Computed values

Co₃PdGeSi₃ (space group R3, #146)
functional: PET-OMat-S (machine-learned potential)
volume of the conventional unit cell (hexagonal axes): 290.7 Å³
number of formula units Z: 3

MgNbVO₂F₈ (space group Cm, #8)
functional: rVV10
conventional cell volume: 392.1 Å³
number of atoms in the cell: 26
volume per atom: 15.08 Å³